Computed values

We ran r²SCAN+rVV10 on Sr$_6$Bi$_3$O (Cmc2$_1$, #36) and found that its stiffness matrix element C$_{44}$ is 11.5 GPa, its stiffness matrix element C$_{55}$ is 10.5 GPa and its stiffness matrix element C$_{66}$ is 7.7 GPa.
When ZrWVN$_2$ (Cc, #9) is calculated with r2SCAN, the D(E) averaged from about 0.2 eV below to about 0.2 eV above E$_F$ is 0.467 states/eV per atom.
We ran SevenNet-0 (machine-learned potential) on Sr$_2$AlBiO$_6$ (I4/m, #87) and found that its enthalpy of formation is -2.27 eV atom⁻¹.
We ran r²SCAN+rVV10 on the (100) surface of C9H10CeNO12 (P-1) (ending in H over O (out of HO), H (out of HO) and 2 O) and found that its surface energy per unit area is 0.27 J m-2.
When YAgZrS$_4$ (Imma, #74) is calculated with r2SCAN, the mean atomic volume is 23.7 Å³ per atom.
When nitrogen on the oxygen site (N$_\text{O}$) in γ-Ni$_2$SiO$_4$ (site fraction 1/16) is calculated with PBEsol+DMFT, the largest screened d-shell local moment in the paramagnetic phase is 1.876 Bohr magnetons and the max. d-shell μ$_{inst}$ is 1.909 Bohr magnetons.
We ran r2SCAN on Ti3RuSe6 (R-3) and found that its bulk-to-shear modulus ratio is 1.30, its P-wave velocity V$_P$ is 4.78 km/s, its shear wave velocity is 2.95 km/s, its mean sound velocity v$_m$ is 3.25 km/s, its T$_{Debye}$ is 359 K and its minimum lattice thermal conductivity is 0.82 W/(m K).
We ran r2SCAN on K$_2$Na$_4$Be$_2$O$_5$ (P4$_2$/mnm, #136) and found that its incompressibility is 60 GPa.
We ran r²SCAN+U and HSE06 on RbWO(P$_2$O$_7$) (P2$_1$/c, #14) and found that its total (electronic + ionic) dielectric constant is 6.8.
When LaIrB (P2$_1$/c, #14) (temperature: 1200) is calculated with PET-MAD corrected by r²SCAN, the max(α$_a$, α$_b$, α$_c$) − min(α$_a$, α$_b$, α$_c$) for 300–1200 K (MD, DFT-corrected potential) is 10.5 ppm/°C.
When the (0001) surface of ScFe6Ge6 (P6/mmm) (ending in 2 Ge over Ge and, on the other side, ending in Ge over 3 Fe) is calculated with r2SCAN, the γ$_{avg}$ is 1.38 J m-2 and the directionally averaged mean tensile surface stress f is 2.6 N/m.
We ran the RPA on parting layers (on PBEsol's orbitals, with r²SCAN+rVV10's spacing and relaxation) on NaSnP (R3m, #160) and found that its RPA exfoliation energy is 63.7 meV/Å^2.